Computed values

Formula, Symmetry, Functional, Drude plasma frequency [eV], Root-mean-square Fermi velocity [×10⁵ m/s], ρλ [×10⁻¹⁶ Ω m²], Smallest intraband plasma frequency [eV], Largest principal plasma frequency [eV], Best-axis ρλ [×10⁻¹⁶ Ω m²]
Mg₃Ru₃Ga₂B, P-62m, r2SCAN meta-GGA, 3.07, 3.21, 21.1, 2.64, 3.78, 11.8